crystal; space group; theory; result
monoclinic FeSeO4F; C2/c, #15; r²SCAN+U; "electron density-of-states effective mass 4.1 m0; effective density of states for electrons at room temperature 2.1e+20 cm⁻³; ΔE to next CB (same spin) 0.09 eV; hole eff. mass 3.2 m0; valence-band density-of-states effective mass 4.1 m0; Nv at room temperature 2.1e+20 cm⁻³"
RbKMoSe4; P21/m; r²SCAN+rVV10; "electron density-of-states effective mass 3.2 m0; effective density of states for electrons at room temperature 1.4e+20 cm⁻³; gap to the next-higher conduction band 0.07 eV; hole eff. mass 0.98 m0; valence-band density-of-states effective mass 2.0 m0; Nv at room temperature 7.2e+19 cm⁻³"
CsFeF3; C2/c; r²SCAN+U; "electron density-of-states effective mass 7.3 m0; effective density of states for electrons at room temperature 5e+20 cm⁻³; ΔE to next CB (same spin) 0.00 eV; energy offset to the CBM of the other spin channel 0.10 eV; valence-band density-of-states effective mass 17 m0; Nv at room temperature 1.8e+21 cm⁻³"
trigonal Bi2CaBa2; P-3m1, #164; r²SCAN+rVV10; "electron density-of-states effective mass 0.18 m0; effective density of states for electrons at room temperature 1.9e+18 cm⁻³; gap to the next-higher conduction band 0.65 eV; hole eff. mass 0.33 m0; valence-band density-of-states effective mass 0.80 m0; Nv at room temperature 1.8e+19 cm⁻³"